compound & symmetry & functional & result \\
\hline
NaTa$_2$S$_4$ & #25 & r2SCAN & cell volume V (14 atoms) 285.2 Å³ \\
Sr$_3$Zn$_6$Sn$_3$PbGe$_2$ & #42 & PBEsol & cell volume V (Z = 4) 1383 Å³ \\
SmMn4Co8 & I4/mmm & r2SCAN & cell volume V (Z = 2) 344.5 Å³; volume per atom 13.25 Å³ \\
inverse perovskite Ba$_3$PbO & - & CHGNet 0.3.0 (machine-learned potential) & cell volume V 171.1 Å³; number of formula units Z 1 \\
Ti$_2$FeCo$_3$GaGe & #129 & r2SCAN & cell volume V (16 atoms) 196.0 Å³ \\
Gd$_2$Ir$_3$Al$_9$ & #63 & r2SCAN & cell volume V 933.5 Å³; number of atoms in the cell 56 \\
TlRbLa2O4 & P-6m2, #187 & optB88-vdW & cell volume V (8 atoms) 157.2 Å³ \\
stannic oxide & #70 & PBEsol & cell volume V 1091 Å³; number of formula units Z 16 \\